Calculated properties

r2SCAN+rVV10 predicts that PdCrTe6 (space group P-1) has a unit cell volume of 215.7 Å³, a number of atoms in the cell of 8 and a volume per atom of 26.96 Å³. r2SCAN+D3(BJ) predicts that BaSr4N2Te2 (space group C2/m) has a unit cell volume (Z = 2) of 556.9 Å³. PBE gives MnFeCo2Ni4 (space group P-4m2) a unit cell volume of 90.15 Å³ and a number of atoms in the cell of 8. r²SCAN predicts that La2Ga5Al3 (space group Ibam) has a unit cell volume of 825.2 Å³ and a number of formula units Z of 4. r²SCAN gives Ba2Cu2Se3 (space group Pbam) a unit cell volume of 1469 Å³, a number of atoms in the cell of 56 and a volume per atom of 26.24 Å³. PBE+D3(BJ) predicts that scandium(III) telluride (space group R-3m) has a unit cell volume (hexagonal axes) of 426.7 Å³ and a number of atoms in the cell of 15. LDA gives MgTiRuIr (space group F-43m) a unit cell volume (Z = 4) of 224.7 Å³. r2SCAN+D4 predicts that C6F6 (space group P2_1/c) has a unit cell volume of 284.9 Å³ and a number of atoms in the cell of 24. GFN1-xTB (tight binding) gives HfTi3O8 (space group Immm) a unit cell volume (24 atoms) of 232.8 Å³ and a volume per atom of 9.700 Å³. r²SCAN gives VCoSi (space group Pnma) a unit cell volume of 141.2 Å³ and a number of atoms in the cell of 12. r²SCAN gives Ru5CuAl6 (space group P-3m1) a unit cell volume of 158.0 Å³, a number of formula units Z of 1 and a volume per atom of 13.17 Å³. GFN1-xTB (tight binding) gives TaW6 (space group I4/mmm) a unit cell volume of 234.8 Å³ and a number of formula units Z of 2. PBEsol predicts that TlKIn2O2 (space group Cm) has a unit cell volume (Z = 2) of 261.1 Å³. PBEsol predicts that BaAl2NbO6 (space group I-42m) has a unit cell volume of 210.3 Å³ and a number of formula units Z of 2. HSE06 gives Hf2PdN (space group R3m) a unit cell volume (hexagonal axes) of 182.0 Å³ and a number of formula units Z of 3. r²SCAN gives Na5Sc3Mo2O10 (space group C2/m) a unit cell volume (Z = 2) of 454.8 Å³ and a volume per atom of 11.37 Å³. PBEsol gives SnPbSi2Ge4 (space group Fmm2) a unit cell volume (32 atoms) of 813.3 Å³. MACE-MPA-0 (machine-learned potential) predicts that UCo2Ge2 (space group P4/mmm) has a unit cell volume of 157.6 Å³ and a number of atoms in the cell of 10. r2SCAN+rVV10 predicts that Cs2HgZnF6 (space group Fm-3m) has a unit cell volume (40 atoms) of 664.0 Å³ and a volume per atom of 16.60 Å³. WC gives La2PdZnO6 (space group R-3) a unit cell volume (hexagonal axes) of 368.1 Å³ and a number of formula units Z of 3. LDA predicts that In3GaSe3S (space group Cm) has a unit cell volume of 420.6 Å³, a number of formula units Z of 2 and a volume per atom of 26.29 Å³. SCAN predicts that YSc2Rh3 (space group P4/mmm) has a unit cell volume of 104.8 Å³ and a number of atoms in the cell of 6. HSE06 gives Sr2Al3O6 (space group I-43m) a unit cell volume of 804.3 Å³, a number of atoms in the cell of 44 and a volume per atom of 18.28 Å³. PBE gives Si2CGe (space group R3m) a unit cell volume (hexagonal axes) of 184.3 Å³ and a number of atoms in the cell of 12. MACE-MPA-0 (machine-learned potential) gives NbCo3 (space group Fmmm) a unit cell volume (16 atoms) of 198.9 Å³. r2SCAN+U gives ZnMnCl4 (space group Fdd2) a unit cell volume (Z = 8) of 1043 Å³. r²SCAN gives iron monoaluminide (space group P4/mmm) a unit cell volume (2 atoms) of 25.26 Å³. HSE06 gives Ti2Co3NiAl10 (space group Amm2) a unit cell volume (32 atoms) of 431.4 Å³ and a volume per atom of 13.48 Å³. PBEsol predicts that La4Pd3PtGe4N4 (space group I-42m) has a unit cell volume (Z = 2) of 548.2 Å³. SevenNet-l3i5 (machine-learned potential) predicts that W3Pt6Co2Cu (space group Cmmm) has a unit cell volume of 345.3 Å³, a number of atoms in the cell of 24 and a volume per atom of 14.39 Å³. HSE06 predicts that Y2Ag2ZrTiS8 (space group C2/m) has a unit cell volume (28 atoms) of 640.9 Å³. r²SCAN predicts that Zr4N5 (space group C2/m) has a unit cell volume (18 atoms) of 237.8 Å³ and a volume per atom of 13.21 Å³.